r²SCAN+rVV10 gives trigonal U2H2IBr3 (space group P3m1) a formation energy from the elements of -1.28 eV per atom. r²SCAN gives La2RhSi3 (space group P6/mmm) a CIE L* of 75, a CIELAB a* of 0.00, a color parameter b* of 4 and a chroma C* of 4.